{"compound": "Ta5MnFe6Sb6", "space_group": "P-4m2", "method": "DFT-r2SCAN", "unit cell volume (Z = 1) [Å³]": 310.7, "volume per atom [Å³]": 17.26}
{"compound": "GePbCSn", "space_group": "R3m", "method": "DFT-PBEsol", "unit cell volume (hexagonal axes, Z = 6) [Å³]": 534.3}